Q: What does r2SCAN give for Ba6La3Cu6Ta3O25 (Cmmm)?
A: The volume of the unit cell is 1142 Å³ and the number of atoms in the cell is 86.

Task: estimate the PBE+U result for Na$_{2}$TlFeF$_{6}$ (P2$_{1}$/c).
Answer: cell volume (20 atoms) 314.6 Å³

Task: estimate the rev-vdW-DF2 result for ordered Ga$_{1.75}$Al$_{0.25}$Se$_{5}$ (Cm).
Answer: cell volume V 1397 Å³ and number of atoms in the cell 56

Q: What does PET-OMat-S (machine-learned potential) give for CoAgGaSe$_{2}$S (P1) (remark: not the ground state)?
A: The conventional cell volume (12 atoms) is 276.0 Å³.

Q: What does PET-OMat-S (machine-learned potential) give for Sr$_{2}$CaRhS$_{6}$ (P2$_{1}$/c)?
A: The unit-cell volume is 456.1 Å³ and the number of formula units Z is 2.

Task: estimate the PBEsol result for Zr$_{4}$AgZn (P4/mmm).
Answer: unit cell volume (Z = 1) 120.5 Å³

Task: estimate the r2SCAN result for orthorhombic Ba4 S1 Se1 Te2 (Pmm2).
Answer: unit cell volume 315.1 Å³ and number of formula units Z 1

Task: estimate the PBEsol result for K$_{2}$PdCd$_{2}$Cl$_{8}$ (C2/m).
Answer: volume of the unit cell (26 atoms) 651.1 Å³ and volume per atom 25.04 Å³

Task: estimate the HSEsol result for hcp Co (P63/mmc).
Answer: volume of the unit cell (2 atoms) 20.92 Å³

Q: What does SCAN+rVV10 give for Nb$_{5}$Mn$_{4}$Rh (P4/mmm)?
A: The unit cell volume is 143.9 Å³, the number of formula units Z is 1 and the volume per atom is 14.39 Å³.

Task: estimate the PET-OMat-S+D3(BJ) (machine-learned potential) result for GaSb-I.
Answer: unit-cell volume (8 atoms) 230.3 Å³

Task: estimate the PBEsol result for AgBiO$_{2}$ (P4mm).
Answer: unit cell volume (4 atoms) 59.69 Å³ and volume per atom 14.92 Å³